DFT results

Ba12MgAg6 [Im-3] was studied in DFT-r2SCAN, where its magnetic moment equals 2.14 μB/formula unit.

Within DFT-r2SCAN, Co8NiAg [P3m1] (remark: another spin order may be lower) is found to have a magnetic moment of 14.84 μB per formula unit.

Within DFT-HSE06, Sb2SiO5 [C2/c] is found to have a magnetic moment of 0.00 μB/formula unit.

Within DFT-HSE06, GdP5 [P21/m] (remark: other calculations of this phase find no net moment) is found to have a total magnetic moment of 7.00 μB/formula unit.

Within DFT-PBEsol, CrCu4Rh2Pd [P-4m2] (remark: another spin order may be lower) is found to have a net magnetic moment per f.u. of 1.57 μB.

Within r2SCAN+rVV10, MgIn2SnP4 [Pmn2_1] is found to have a total spin moment per formula unit of 0.00 μB.

Within r2SCAN+U, LiCr2O4 [Pmc21] is found to have a total spin moment per formula unit of 5.00 μB.

Within HISS, Hf2TaNbCr2N6 [C2] (remark: another spin order may be lower) is found to have a total magnetic moment per formula unit of 5.90 μB.

ThPa2Pu3P6 [C2/m] was studied in DFT-r2SCAN, where its total spin moment equals 15.7 μB/formula unit.

Within r2SCAN+rVV10, CaInO2Cl [C2/m] is found to have a net magnetic moment of 0.00 μB/formula unit.

Within r2SCAN+U, Li2Ni3CoO8 [P-1] (remark: the magnetic order is undecided) is found to have a total spin moment of 1.00 μB per formula unit.

Hf3MnHg2 [P4/nmm] was studied in DFT-r2SCAN, where its net moment equals 0.00 μB/formula unit.

Within r2SCAN+rVV10, NaOH [Pnma] is found to have a total spin moment of 0.00 μB/formula unit.

Within DFT-r2SCAN, VCo2Zn [I4/mmm] (remark: another spin order may be lower) is found to have a net magnetic moment of 1.10 μB per formula unit.

Mg2ZnS3 [Cmc2_1] was studied in DFT-r2SCAN, where its net magnetic moment per f.u. equals 0.00 μB.

Within DFT-PBE, Hf5NiAu4 [P4/n] is found to have a magnetic moment per formula unit of 0.00 μB.

Within DFT-r2SCAN, RbPb2Lu4Te3 [R-3m] is found to have a magnetic moment of 0.00 μB/formula unit.

Ca2Sc2Ru3H2 [I4/mmm] was studied in DFT-r2SCAN, where its magnetic moment equals 0.00 μB/formula unit.

Na2PtTe2 [Cmc2_1] was studied in DFT-r2SCAN, where its magnetic moment equals 0.00 μB per formula unit.

Ta4NiGe [I422] was studied in DFT-r2SCAN, where its total magnetic moment equals 0.00 μB/formula unit.

Within DFT-r2SCAN, RhVO4 [Cmm2] is found to have a net moment per formula unit of 0.00 μB.

Within r2SCAN+rVV10, MgHg2Cd2Se5 [I-4m2] is found to have a total magnetic moment of 0.00 μB/formula unit.

bonattite (CuSO4·3H2O) was studied in DFT-r2SCAN, where its magnetic moment per formula unit equals 1.00 μB.

Within r2SCAN+U, Na2SrNi2O6 [C2/c] is found to have a net moment of 4.00 μB/formula unit.

Mn2WGa [Fm-3m] was studied in DFT-r2SCAN, where its total magnetic moment per formula unit equals 5.3 μB.

Within optB88-vdW, L12 TaRh3 [Pm-3m] is found to have a total magnetic moment of 0.00 μB/formula unit.

Within DFT-r2SCAN, Ag3Zn2In [P-3m1] is found to have a magnetic moment of 0.00 μB/formula unit.

Within DFT-r2SCAN, Mg3Hf4NbN8 [P-4m2] (remark: the magnetic order is undecided) is found to have a magnetic moment per formula unit of 0.00 μB.

Within DFT-r2SCAN, ScBO3 [R32] is found to have a total magnetic moment of 0.00 μB/formula unit.

Within DFT-r2SCAN, HCoOCl [P6_3mc] (remark: other calculations of this phase find no net moment) is found to have a magnetic moment of 3.0 μB/formula unit.

La4Co3IrGe4 [I-42m] was studied in DFT-PBEsol (remark: another spin order may be lower), where its magnetic moment per formula unit equals 1.05 μB.

Na5Zr2F13 [C2/m] was studied in DFT-r2SCAN, where its total spin moment equals 0.00 μB per formula unit.